| Compound | Space group | Case | Method | Remark | Result |
|---|---|---|---|---|---|
| YLu₅O₉ | P31m | - | OFR2 | - | hole mass (harmonic mean over directions) 0.917 m_e |
| TaAuBr₆ | R3̄ | - | hybrid DFT (HSE06) | doubtful | hole mass (harmonic mean over directions) 0.704 m_e |
| Ga2Al3P3As2 | R3m | - | DFT (r2SCAN) | - | hole mass (harmonic mean over directions) 0.271 m_e |
| Cs₂MnF₄ (cesium tetrafluoromanganate(II)) | I4/mmm | - | DFT (PBEsol) | not the ground state | hole mass (harmonic mean over directions) 1.233 m_e; shear modulus (Hill average) 14.34 GPa; Young's modulus (Hill average) 37.87 GPa; elastic constant C11 62.17 GPa; elastic constant C12 24.65 GPa; elastic constant C13 22.62 GPa |
| ZnCsAs₃O₆ | R3 | - | DFT (r2SCAN) | doubtful | hole mass (harmonic mean over directions) 1.307 m_e |
| C₄H₁₀ | P2₁/c | external pressure of 1 GPa | DFT (PBEsol) | - | hole mass (harmonic mean over directions) 3.491 m_e |
| ZnCaCl₄ | I4₁/a | - | SOGGA | doubtful | hole mass (harmonic mean over directions) 1.489 m_e |
| CTe2 | Pbcn | at 1.5 GPa | TASK | - | hole mass (harmonic mean over directions) 0.295 m_e |
| ZnHgMg₄O₆ | P3̄m1 | - | DFT-LDA | - | hole mass (harmonic mean over directions) 1.237 m_e |
| AuCuC₈N₆ | Cm | - | rVV10 | doubtful: it relaxed to a cell whose proportions differ from the given one's by over 8% | hole mass (harmonic mean over directions) 2.218 m_e; highest zone-centre vibration of the computed cell 2227 cm⁻¹; energy of mixing from CuC4N3 and AuC4N3 in the Ima2 structure 25.86 meV/atom |
| ordered Cd₀.₅Hg₀.₅S | R3m | - | DFT (r2SCAN) | - | hole mass (harmonic mean over directions) 0.178 m_e |
| InGeTe3 | R-3 | - | r2SCAN+D3(BJ) | doubtful | hole mass (harmonic mean over directions) 0.537 m_e |
| ZnInAsSe | R3m | - | EV93 | - | hole mass (harmonic mean over directions) 0.161 m_e |
| N (nitrogen) | P6₃/mmc | external pressure of 0.5 GPa | HSE06+D3 | doubtful: two programs disagree under rev-vdW-DF2 | hole mass (harmonic mean over directions) 2.793 m_e |
| PtCaH₄ | Immm | - | DFT-LDA | - | hole mass (harmonic mean over directions) 0.425 m_e |
| Lu6UO12 | R-3 | - | DFT (r2SCAN) | doubtful | hole mass (harmonic mean over directions) 2.498 m_e |
| AlBNP | C2/m | external pressure of 15 GPa | rev-vdW-DF2 | - | hole mass (harmonic mean over directions) 0.505 m_e |
| tetragonal platinum(II) sulfide | - | - | DFT (r2SCAN) | doubtful | hole mass (harmonic mean over directions) 0.439 m_e |
| TlRhNbLi | F4̄3m | - | DFT (r2SCAN) | - | hole mass (harmonic mean over directions) 0.318 m_e |
| HfLi₂Br₆ | P3̄1m | - | TASK | - | hole mass (harmonic mean over directions) 1.190 m_e |
| K3NaAu2As2 | Pm | - | HLE17 | - | hole mass (harmonic mean over directions) 1.579 m_e |
| C₁₀H₁₂As₂O₄ | P1̄ | - | HSE06+D3 | doubtful | hole mass (harmonic mean over directions) 5.128 m_e |
| cubic perovskite cesium magnesium chloride | - | - | DFT (PBEsol) | doubtful | hole mass (harmonic mean over directions) 1.225 m_e |
| BeZn4Se5 | I-4 | - | TASK | - | hole mass (harmonic mean over directions) 0.360 m_e |
| Li6TaBiO8 | Fmm2 | - | DFT (r2SCAN) | doubtful | hole mass (harmonic mean over directions) 2.641 m_e |
| ordered Na₀.₅Li₁.₅Te | P4̄m2 | - | DFT (r2SCAN) | - | hole mass (harmonic mean over directions) 0.589 m_e |
| AlB₂N₃ | C2/m | external pressure of 0.5 GPa | rev-vdW-DF2 | doubtful | hole mass (harmonic mean over directions) 1.028 m_e |
| β-krypton difluoride | - | - | r2SCAN+D3(BJ) | - | hole mass (harmonic mean over directions) 2.161 m_e |
| SnSb₂O₆ | P3̄1m | - | DFT-LDA | - | hole mass (harmonic mean over directions) 0.587 m_e |
| ordered Cd₀.₅Zn₀.₅S₀.₂₅Te₀.₂₅Se₀.₅ | Amm2 | - | DFT (r2SCAN) | - | hole mass (harmonic mean over directions) 0.260 m_e; highest zone-centre vibration of the computed cell 268.6 cm⁻¹; energy of mixing from Cd2Zn2STe3 and Cd2Zn2SSe3 in the Amm2 structure 14.87 meV/atom |
| In4S4TeSe | Imm2 | - | r2SCAN+D3(BJ) | doubtful | hole mass (harmonic mean over directions) 3.022 m_e |
| W3Te2S4 | P1 | - | rev-vdW-DF2 | - | hole mass (harmonic mean over directions) 1.000 m_e |